Simulation summary

When Nb3C2 (P63/mmc) is calculated with DFT (r2SCAN), the cell volume (Z = 2) is 134.3 Å³. When V6WPd (Fmmm) is calculated with DFT (r2SCAN), the unit cell volume (32 atoms) is 437.2 Å³. When W2S3Se (Cm) is calculated with PET-OMAD-S+D3(BJ) (machine-learned potential), the conventional cell volume is 204.8 Å³ and the number of formula units Z is 2. When Zr3Zn (Pmmm) is calculated with DFT (PBEsol), the conventional cell volume (4 atoms) is 79.27 Å³. When CaCuIn (P-62m) is calculated with PET-OMat-S (machine-learned potential), the unit-cell volume (Z = 3) is 202.4 Å³. We ran DFT (PBEsol) on MgCd2Zn2O5 (R3m) and found that its cell volume V (hexagonal axes) is 401.7 Å³, its number of formula units Z is 3 and its volume per atom is 13.39 Å³. We ran optB86b-vdW on Bi3InS6 (P21/m) and found that its unit cell volume (Z = 2) is 487.4 Å³. When Fe2In2Th4AsPO10 (P4mm) is calculated with DFT (r2SCAN), the conventional cell volume (20 atoms) is 324.8 Å³. We ran r2SCAN+D4 on CuBi3O6 (P2/m) and found that its unit-cell volume (Z = 1) is 144.3 Å³ and its volume per atom is 14.43 Å³. When SrAs2Se2S2 (P1) is calculated with TM, the unit-cell volume is 187.4 Å³ and the number of formula units Z is 1. When SrAl2H8 (C2/m) is calculated with DFT (r2SCAN), the unit cell volume (22 atoms) is 262.0 Å³. We ran HISS on Ta2MnPt9 (P4/mmm) and found that its cell volume V (Z = 1) is 183.9 Å³. When CsKH2 (R3m) is calculated with MACE-MPA-0+D3(BJ) (machine-learned potential), the cell volume (hexagonal axes) is 307.3 Å³ and the number of formula units Z is 3. We ran DFT (r2SCAN) on PdPt4Ni3 (I4/mmm) and found that its volume of the unit cell (16 atoms) is 219.0 Å³. We ran MACE-MPA-0 (machine-learned potential) on InGaN2 (P3m1) and found that its unit cell volume is 55.32 Å³ and its number of atoms in the cell is 4. When Cs3Ag2Cl (P4/mmm) is calculated with DFT (r2SCAN), the volume of the unit cell (Z = 1) is 243.8 Å³ and the volume per atom is 40.63 Å³. We ran DFT (r2SCAN) on Ti2RuSi (Pmmn) and found that its volume of the conventional unit cell is 120.0 Å³ and its number of formula units Z is 2. We ran DFT (r2SCAN) on MgHf3O4 (Pm-3m) and found that its unit-cell volume (Z = 1) is 92.39 Å³ and its volume per atom is 11.55 Å³. When Fr2VCl6 (I4/mmm) is calculated with r2SCAN+U+rVV10, the unit-cell volume is 542.9 Å³, the number of formula units Z is 2 and the volume per atom is 30.16 Å³. We ran r2SCAN+rVV10 on Zr2NiAl3 (R-3m) and found that its unit-cell volume (hexagonal axes, 18 atoms) is 296.6 Å³ and its volume per atom is 16.48 Å³. When La8Rh3Ir2 (C2/m) is calculated with DFT (r2SCAN), the unit cell volume (Z = 2) is 821.6 Å³. When Ru4NiPdAl4 (Amm2) is calculated with hybrid DFT (HSE06), the unit cell volume is 263.2 Å³ and the number of formula units Z is 2. We ran DFT (r2SCAN) on TaNb2AsO10 (Amm2) and found that its volume of the unit cell (Z = 2) is 444.0 Å³. We ran r2SCAN+D3(BJ) on C28H32CdO9 (C2) and found that its cell volume V (140 atoms) is 1270 Å³. When La4Ag2PbGa (R-3m) is calculated with PET-OMat-S (machine-learned potential), the unit cell volume (hexagonal axes) is 698.3 Å³ and the number of formula units Z is 3. When Pt3AgSi6 (R-3m) is calculated with BEEF-vdW, the unit cell volume (hexagonal axes) is 515.3 Å³ and the number of formula units Z is 3. We ran HSEsol on Zr2Zn2GaSn (P-6m2) and found that its unit cell volume is 107.4 Å³, its number of atoms in the cell is 6 and its volume per atom is 17.91 Å³. We ran MS1 on CaCdOSe (P63mc) and found that its cell volume V is 171.9 Å³, its number of atoms in the cell is 8 and its volume per atom is 21.49 Å³. We ran PET-OMat-S (machine-learned potential) on FeMn (P4/mmm) and found that its cell volume V (Z = 1) is 22.29 Å³. We ran rev-vdW-DF2 on Mo2SSe3 (Pmm2) and found that its unit cell volume is 238.3 Å³ and its number of atoms in the cell is 12. We ran PBE+D3(BJ) on Hf2Sn2S3Se5 (Pm) and found that its volume of the conventional unit cell (12 atoms) is 290.5 Å³. When ScCoNi2 (R-3m) is calculated with DFT (PBE), the unit cell volume (hexagonal axes) is 462.6 Å³, the number of atoms in the cell is 36 and the volume per atom is 12.85 Å³.